Computed values

formula, space group, system, functional, remark, result, experimental value
BaZn(CO3)F2, P6_3/m, -, DFT (r2SCAN), -, max. phonon frequency 1542 1/cm; frequency of the highest longitudinal optical (LO) mode at the Γ point 1542 1/cm; mean vibrational frequency 420 1/cm; θ_D (from mean phonon frequency) 805 K; largest phonon band gap 356 1/cm; energy of zero-point lattice vibrations 78.1 meV/atom, -
Zn2GeO3, P2_1/c, -, DFT (r2SCAN), -, mean atomic volume 13.6 Å3/atom, -
Ti11Ni4Zn9, Cmmm, -, DFT (r2SCAN), -, mean atomic volume 14.6 Å3/atom, -
Cs2SO4, Pnma, -, rev-vdW-DF2, -, formation enthalpy -1.98 eV atom⁻¹, formation enthalpy = -1443 kJ/mol (298 K)
Zr5Ge4, P4_12_12, (100) facet, DFT (r2SCAN), -, surface formation energy 1.79 J/m2, -
InWN3, R3m, -, DFT (r2SCAN), -, calculated E_gap 0.00 eV, -
ordered Cd0.2Zn0.8O, I-4m2, -, mTASK, -, effective mass of electrons 0.22 m0, -
anatase (titanium dioxide), -, N_O–Mg_Ti center, hybrid DFT (HSE06), Mg_Ti–N_O(+5) has rearranged away from the named sites; Mg_Ti–N_O(+5) may not be converged, "binding energy E_b (E_F = E_v + E_g/2, energy released on pairing) 1.87 eV", -
BiTeS, C2/m, holes, r2SCAN+SOC, "The undoped crystal's own electrons and holes change the coefficient by 10 μV/K or more up to 10²⁰ per cm³ at 300 K, up to 10²⁰ at 600 K and up to 10²¹ at 900 K, and the second set's often at heavier doping and lower temperature too. Those values, of which some even have their sign reversed, hang on the overlap, and on giving electrons and holes the same relaxation time. r2SCAN can close a real gap. HSE06 gives these bands no gap", largest ratio of power factor to scattering time at 300 K 2.0 ×10¹⁰ W/(m K² s); largest ratio of power factor to scattering time at 600 K 4.8 ×10¹⁰ W/(m K² s); largest ratio of power factor to scattering time at 900 K 5.3 ×10¹⁰ W/(m K² s), -
HfTiMoNi, F-43m, -, DFT (r2SCAN), -, bare Drude plasma energy 3.36 eV; ħω of the lowest plasmon 14.67 eV; plasmonic quality factor −ε_1/ε_2 at 633 nm 0.17; solar absorptivity of the opaque material 37 %; daylight transmittance of a 10 nm film 22 %; average interband ε₂ between 800 and 2500 nm 62, -
Mg3(BO3)F3, P6_3/m, point defect Vac_O, hybrid DFT (HSE06), further charges may be stable, trap level E_t − E_v (-/2-) 6.93 eV; trap depth E_c − E_t (-/2-) 0.66 eV, -
WTi2Si2C5, R3m, "Ge substituting for C (site 3 of 5), 1 in 20", hybrid DFT (HSE06), -, density of states within about 0.4 eV of the Fermi energy 0.234 states/eV per atom, -